DFT results

Q: What does DFT-r2SCAN give for BaY2PdO5 (P4/mbm)?
A: The vibrational entropy (50 K) is 15.3 J/(mol K), the vibrational entropy (100 K) is 60.3 J/(mol K), the vibrational entropy (200 K) is 149.4 J/(mol K), the vibrational entropy (298 K) is 218.7 J/(mol K), the vibrational entropy (600 K) is 359.1 J/(mol K) and the vibrational entropy (1000 K) is 470.7 J/(mol K).

Q: What does DFT-r2SCAN give for SrBeF4 (P21/c)?
A: The vibrational entropy (50 K) is 12.0 J/(mol K), the vibrational entropy (100 K) is 40.8 J/(mol K), the vibrational entropy (200 K) is 96.0 J/(mol K), the vibrational entropy (298 K) is 138.6 J/(mol K), the vibrational entropy (600 K) is 228.0 J/(mol K) and the vibrational entropy (1000 K) is 300.6 J/(mol K).